DFT results

* GaAlTeO6 [#102], temperature: 300: DFT-r2SCAN c-axis κ_lat at room temperature from first-principles Boltzmann transport (r²SCAN) 25.44 W m⁻¹ K⁻¹
* Si2TeSe3 [#8]: r2SCAN+rVV10 vib. free energy (50 K) 36 meV per atom, vib. free energy (100 K) 30 meV per atom, vib. free energy (200 K) 8 meV per atom, vib. free energy (298 K) -25 meV per atom, vib. free energy (600 K) -165 meV per atom, vib. free energy (1000 K) -410 meV per atom
* Y2RhPd [Pmc21]: DFT-r2SCAN Drude plasma energy ħΩ_p 3.42 eV, rms band velocity at the Fermi level 4.03 ×10⁵ m/s, electrical resistivity times electron MFP 18.7 ×10⁻¹⁶ Ω m², minimum unscreened plasma frequency 3.15 eV, maximum plasma energy ħω_p 3.69 eV, product of bulk resistivity and mean free path (ρ0λ) along the optimal axis 16.2 ×10⁻¹⁶ Ω m²
* amorphous Ge28S52Se20: r2SCAN+rVV10 (remark: a learned potential made the glass) mass density 3.05 g/cm³
* CsTiI3 [#15]: r2SCAN+U+rVV10 specific heat at constant volume at 298 K 0.218 J/(g K)
* RaSrHfSnO6 [#216]: DFT-r2SCAN abs(CQ) for O 3.14 MHz, highest zero-field quadrupole resonance frequency of the O nuclei 0.905 MHz
* La2V2N5 [#1]: DFT-r2SCAN largest local spin moment inside an integration sphere 0.56 Bohr magnetons, total energy of the lowest non-AM ordering minus that of the lowest AM ordering -95 meV per magnetic atom
* rock-salt tin monoarsenide (210) surface: DFT-r2SCAN WF 4.48 eV
* NbCo2 [Fd-3m]: DFT-PBEsol ΔEf -0.20 eV atom⁻¹; vs measured: formation enthalpy -13.7 kcal/mol, or -0.198 eV/atom (298 K)
* Ni9Pt7 [#166]: DFT-r2SCAN ΔEf -0.08 eV atom⁻¹
* Sr2Sb2O2Se3 [#12]: DFT-r2SCAN energy above the convex hull 0.0 meV per atom, E_coh per atom 4.11 eV atom⁻¹, ρ 5.29 g/cm³, ΔEf with SOC -1.670 eV atom⁻¹
* Ta6NbRh [#38]: DFT-r2SCAN C11 313 GPa, C12 169 GPa, C13 163 GPa, C22 321 GPa, C23 154 GPa, C33 316 GPa
* RbMgSbS3 [#11]: r2SCAN+rVV10 me*[010] 0.19 m0, electron m* at 4° relative to the a axis 2.5 m0, me* at 4° from the ab-plane normal 29 m0
* YHfPd4Al2 [#187]: PBEsol with spin–orbit coupling plasma energy ħω_p along a 5.2 eV, ħω_p,c 3.4 eV
* RhBi4 (110) surface [#125], 13.3 Å film: HSE12s theoretical band gap 0.00 eV; vs measured: bulk RhBi4 (hexagonal): band gap 0 eV (a metal, no gap)
* Bi2FeO(SeO3)2Cl3 [#11]: r2SCAN+U+rVV10 shifted to the HSE06 gap long-wavelength limit of the optical refractive index n∞ 2.19, high-frequency dielectric constant 4.81, refractive index at 589 nm 2.28, birefringence in the long-wavelength limit 0.058, Δn at 589 nm 0.070, reciprocal dispersive power 16